Calculated properties

LaYZn2As2O2 (P4mm), Cr on Zn's site, in the growth that favours it most
functional: r²SCAN with HSE06 band edges
remark: further charges may be stable
E_form (EF at midgap): 0.46 eV

ordered Cd0.25Zn0.75Se (#38), missing Cd atom, in the growth that favours it most
functional: r²SCAN+rVV10 with HSE06 band edges
E_form (EF at midgap): 1.04 eV